With r2SCAN meta-GGA, we obtain for HfTaP2 [P63/mmc] a unit-cell volume (8 atoms) of 134.9 Å³. With r2SCAN meta-GGA, we obtain for ScMg2Ga2Al5 [Cmmm] a unit cell volume of 350.6 Å³ and a number of atoms in the cell of 20.